Simulation summary

| formula | space group | system | method | result |
|---|---|---|---|---|
| tetragonal BiGaNi2Zr2 (101) | I-42d, no. 122 | Ni-terminated, with ZrBi, Ni and ZrGa beneath and, on the other side, ZrBi-terminated, with Ni and ZrGa beneath | r2SCAN meta-GGA | averaged surface energy E_surf 1.71 J m⁻²; height of occupied surface states above the valence-band maximum (VBM) 0.31 eV; mean tensile surface stress averaged over in-plane directions 1.7 N/m |
| Y2MnZnC | P4/mmm | (100) surface, ending in YMnC over YZn and, on the other side, ending in YZn over YMnC | r2SCAN meta-GGA | averaged surface energy E_surf 1.18 J m⁻²; mean tensile surface stress averaged over in-plane directions 1.2 N/m |
| hexagonal NiMn3Nb2 (10-11) | P63/mmc, no. 194 | terminated by 2 Mn, with Ni beneath and, on the other side, Nb-terminated, with NbMn beneath | r2SCAN meta-GGA | averaged surface energy E_surf 2.34 J m⁻²; mean tensile surface stress averaged over in-plane directions 0.9 N/m |
| orthorhombic FeCu5Y2Ba4O14 (130) | Cmmm, no. 65 | terminated by half a plane of O, with half a plane of O, O, O, BaCu and YCu beneath and, on the other side, terminated by half a plane of O, with half a plane of O, O and O beneath | r2SCAN meta-GGA | averaged surface energy E_surf 1.08 J m⁻²; mean tensile surface stress averaged over in-plane directions 0.9 N/m |
| minyulite (KAl2(PO4)2(OH)·4H2O) | - | (010) face, O-terminated, with H, O (out of OH), H (out of OH) and O beneath | r2SCAN+rVV10 | averaged surface energy E_surf 0.74 J m⁻²; height of occupied surface states above the valence-band maximum (VBM) 0.30 eV; mean tensile surface stress averaged over in-plane directions 0.4 N/m |
| tetragonal Ir3RuLa2P4 (001) | P-4m2, no. 115 | terminated by half a plane of La, with Ir beneath and, on the other side, terminated by half a plane of La, with P beneath | r2SCAN meta-GGA | averaged surface energy E_surf 1.56 J m⁻²; mean tensile surface stress averaged over in-plane directions 1.7 N/m |
| orthorhombic ZrSrO3 (010) | Cmcm, no. 63 | O-terminated, with Zr2O2 beneath and, on the other side, Sr2O2-terminated, with O beneath | r2SCAN meta-GGA | averaged surface energy E_surf 1.26 J m⁻²; height of occupied surface states above the valence-band maximum (VBM) 0.73 eV; unoccupied surface-state position below the conduction band edge 0.39 eV; mean tensile surface stress averaged over in-plane directions 1.6 N/m |
| orthorhombic Ir5Y2B4 (001) | Fmmm, no. 69 | terminated by 3 Ir, with YB2 beneath and, on the other side, YB2-terminated, with 2 Ir beneath | r2SCAN meta-GGA | averaged surface energy E_surf 2.43 J m⁻²; mean tensile surface stress averaged over in-plane directions 2.8 N/m |